Compound & Symmetry & Theory & Volume-normalised absorption cross-section of a small spherical particle in water over 400–700 nm [μm²/μm³] & Volume-normalised absorption cross-section of a small spherical particle in water over 700–1350 nm [μm²/μm³] \\
\hline
Sc2CoAl4Si2 & I4/mmm & DFT (r2SCAN) & 12 & 5.4 \\
CaTi₂Ir₂ & I4/mmm & DFT (r2SCAN) & 13 & 6.9 \\
Ba₂MgIn₄Al₃ & P4̄m2 & DFT (r2SCAN) & 12 & 5.0 \\
LaY₄Ag₅ & P4/mmm & DFT (r2SCAN) & 31 & 7.5 \\
TbMg & Pm3̄m & DFT (r2SCAN) & 18 & 5.3 \\
Y₂NiIr₂ & C2/c & DFT (r2SCAN) & 16 & 4.6 \\
Na6InSn2 & R-3m & DFT (r2SCAN) & 11 & 5.4 \\
NdIr₃B₂ & P6/mmm & DFT (r2SCAN) & 13 & 4.8 \\
YRu₂Sb₂ & I4/mmm & DFT (r2SCAN) & 15 & 7.0 \\